First-principles data

- Zn4Sr3Si2 in No. 12: r²SCAN (remark: metallic, and in good metals electrons carry most of the heat) B/G 1.60, compressional wave velocity 4.45 km/s, S-wave velocity VS 2.60 km/s, average acoustic velocity 2.88 km/s, characteristic Debye temperature Θ 296 K, minimum lattice thermal conductivity 0.64 W m-1 K-1
- ZnMgTe2 in No. 115: HSE calculated band gap Eg 2.55 eV
- ErFe4B in P6/mmm: GGA-PBEsol current-weighted average electron MFP ⟨ℓ⟩ at 300 K 6.3 nm, spin polarisation of the current towards the majority spin 71 %
- RbCoF3 in Pm-3m, at 300 K: r²SCAN+U median heat-carrier MFP 5.2 nm, median phonon group velocity (heat-carrying modes) 2.6 km/s, κ-weighted median phonon relaxation time 2.7 ps
- WY6O12 in No. 148, pressure: 4 GPa: HSE calculated band gap Eg 4.44 eV
- SmScGe in I4/mmm: r²SCAN L* 75, color coordinate a* 2, b* 4, CIELAB chroma 5
- Cd2MgF6 in No. 162: r²SCAN directionally averaged hole effective mass (harmonic mean) 1.872 m_e
- Y2TiMoO8 in I-4: r²SCAN electron DOS effective mass 6.7 m_e, conduction-band effective DOS at 300 K 4.4e+20 cm⁻³, gap to the next-higher conduction band 0.20 eV, mh* 4.1 m_e, m*_DOS,h 7.4 m_e, valence band effective density of states Nv at 300 K 5.1e+20 cm⁻³
- CoZr2Ge in No. 31: r²SCAN density of states at the Fermi energy 0.86 per eV per atom
- ScMgRh4 in F-43m: r²SCAN G 78.2 GPa, elastic modulus 205 GPa, Poisson ratio (ν) 0.31, density 8.33 g/cc, bulk modulus of elasticity 179 GPa, universal elastic anisotropy index 0.38
- P-62m CaP(10-10) on Fm-3m K2PtCl6(110): r²SCAN+rVV10 with HSE06 band edges valence band discontinuity ΔEv (positive if higher in CaP) 2.64 eV, conduction band discontinuity ΔEc (positive if higher in CaP) 0.74 eV
- RbSe2Br6 in C2/c: r²SCAN+rVV10 magnetic moment 0.00 Bohr magnetons per atom
- Y2Cu5Bi in Pmm2: r²SCAN density 7.84 g/cc, energy above the lowest-energy combination of other phases 73 meV per atom, E_coh 4.10 eV atom⁻¹, total DOS at the Fermi energy 0.44 per eV per atom
- PdCo9V2 in No. 123: r²SCAN real part of the dielectric function at 633 nm -7.7, ε2 at 633 nm 32
- AgAsO4 in No. 15: r²SCAN shortest As–O distance 1.70 Å, shortest Ag–O distance 1.99 Å
- YTeF in No. 194, ε_[11-20] = +3.6%, uniaxial: GGA-PBEsol atomic volume 24.2 Å³ per atom